We ran DFT-LDA on monoclinic Cs2H2SeS (Pm) and found that its formation energy referenced to the P21/m phases of CsHS and CsHSe is 3.237 meV/atom.